First-principles data

Formula  Symmetry  System  Functional  Result
ordered Ta0.5Nb0.5Mo  P4/mmm  -  DFT (r2SCAN)  field gradient Vzz (Ta) 0.69 ×10²¹ V/m²; field gradient's asymmetry (Ta) 0.00; quadrupole coupling size (Ta) 52.7 MHz; highest NQR line (Ta) 11.3 MHz; field gradient Vzz (Nb) -0.42 ×10²¹ V/m²; field gradient's asymmetry (Nb) 0.00
SSeZr  P3m1  mobile electrons  HSE06 + spin-orbit coupling  highest power factor over relaxation time (with a coefficient of at least 100 microvolt per K, 300 K) 24 ×10¹⁰ W/(m K² s)
Ag4Ga2La  I4/mmm  -  PET-OMat-S (machine-learned potential)  volume 20.1 Å³/atom
LaPtAg  Pmma  -  DFT (r2SCAN)  absorption of a small sphere in water (400 to 700 nm) 18 μm²/μm³; absorption of a small sphere in water (700 to 1350 nm) 7.5 μm²/μm³
MnAlTe4  P2/m  -  r2SCAN+rVV10  states at the Fermi level per eV per atom of its element (Mn 3d) 0.14; states at the Fermi level per eV per atom of its element (Al 3p) 0.071; states at the Fermi level per eV per atom of its element (Te 5s) 0.008; states at the Fermi level per eV per atom of its element (Te 5p) 0.58
AlCa5Mg2  Pbam  -  DFT (r2SCAN)  mean Bader charge (Ca) 1.16 e; mean Bader charge (Mg) -1.65 e; mean Bader charge (Al) -2.52 e
CeO4Si  I4_1/amd  -  DFT (r2SCAN)  rms displacement at 298 K (Ce, c) 0.058 Å; rms displacement at 298 K (Ce, perpendicular to c) 0.065 Å; rms displacement at 298 K (Si, c) 0.054 Å; rms displacement at 298 K (Si, perpendicular to c) 0.067 Å; rms displacement at 298 K (O, c) 0.074 Å; rms displacement at 298 K (O, perpendicular to c) 0.092 Å
AlGa3IrSr  Pmma  -  DFT (r2SCAN)  quadrupole coupling size (Al) 26.2 MHz; highest NQR line (Al) 7.83 MHz